* Ag1 Ge1 Si1 Te4 (space group P4/nmm): r2SCAN+rVV10 magnetic moment 0.00 μB/formula unit